Calculated properties

Calculations on V2Cr2Si (#166) with r2SCAN yield a ΔEf of -0.30 eV atom⁻¹. Calculations on iron mononitride (#216) (600 K) with r2SCAN (remark: These force constants put the top of the spectrum at 581 cm⁻¹, where frozen waves give 616, so the fit is doubtful) yield a median mean free path of heat-carrying phonons of 150 nm, a v_median of heat-carrying phonons of 3.6 km/s and a median lifetime of the phonons responsible for heat conduction of 41 ps. Calculations on zircon-type terbium vanadate with r2SCAN yield a root mean square atomic displacement (Tb, ∥ c, 298 K) of 0.062 angstrom, a √⟨u_⊥c²⟩ of Tb at 298 K of 0.070 angstrom, a root mean square atomic displacement (V, ∥ c, 298 K) of 0.058 angstrom, a √⟨u_⊥c²⟩ of V at 298 K of 0.070 angstrom, a root mean square atomic displacement (O, ∥ c, 298 K) of 0.085 angstrom and a √⟨u_⊥c²⟩ of O at 298 K of 0.100 angstrom. When Rh (phase not stated) is measured, the band gap is 0 eV (a metal, no gap). Calculations on rhodium (#8) with PBEsol yield a computed E_gap of 0.00 eV. With r2SCAN+rVV10, we obtain for Na2AgInBr6 (#146) a mh (∥ ab) of 3.0 m₀ and a hole eff. mass (c direction) of 1.7 m₀. Calculations on a substitutional phosphorus impurity at the selenium site in Y4TeSe2 (#166) (25% P-doped) with r2SCAN yield an electronic density of states near the Fermi level (within about 0.4 eV) of 0.588 states/eV per atom. Calculations on C13H12N4O2 (#11) with r2SCAN+rVV10 yield a splitting of the top two valence bands of 0.20 eV. Calculations on ordered Cd0.8Hg0.2S0.8Se0.2 (#8) with Stillinger-Weber (force field) yield a cell volume per atom of 25.5 Å3/atom.